{"compound": "hafnium oxide HfO2", "space_group": "I4_1/amd, tetragonal", "system": "temperature: 300", "experiment": "HfO2 (phase not stated): thermal conductivity 1.7 W/(m K) (typical insulator ceramic), thermal conductivity 1.7 W/(m K) (298 K, typical insulator ceramic, specific gravity 9.0)", "method": "Boltzmann equation in PET-MAD, on a structure that the potential relaxed and DFT didn't", "proportion of lattice thermal conductivity due to interband phonon tunnelling at room temperature (Boltzmann transport, machine-learned interatomic potential) [%]": 2.37, "fraction of the scattering of heat-carrying phonons arising from four-phonon (4ph) processes at room temperature in a Boltzmann transport calculation with a machine learning interatomic potential (MLIP) [%]": 9.1, "κ-weighted median phonon MFP (MLIP, BTE, 300 K) [nm]": 28.4, "lattice contribution to the a-axis thermal conductivity at room temperature (MLFF + BTE) [W/m·K]": 16.06, "lattice thermal conductivity along the b axis at room temperature from the Boltzmann transport equation with a machine-learning potential [W/m·K]": 16.06, "κL,c(300 K) from MLIP + phonon BTE [W/m·K]": 7.58}
{"compound": "zinc platinum oxide ZnPt3O7", "space_group": "P-1, triclinic", "system": "temperature: 300", "method": "Boltzmann equation in PET-MAD, on a structure that the potential relaxed and DFT didn't", "proportion of lattice thermal conductivity due to interband phonon tunnelling at room temperature (Boltzmann transport, machine-learned interatomic potential) [%]": 1.00, "fraction of the scattering of heat-carrying phonons arising from four-phonon (4ph) processes at room temperature in a Boltzmann transport calculation with a machine learning interatomic potential (MLIP) [%]": 6.0, "κ-weighted median phonon MFP (MLIP, BTE, 300 K) [nm]": 242.5, "lattice contribution to the a-axis thermal conductivity at room temperature (MLFF + BTE) [W/m·K]": 69.62, "lattice thermal conductivity along the b axis at room temperature from the Boltzmann transport equation with a machine-learning potential [W/m·K]": 59.47, "κL,c(300 K) from MLIP + phonon BTE [W/m·K]": 32.62}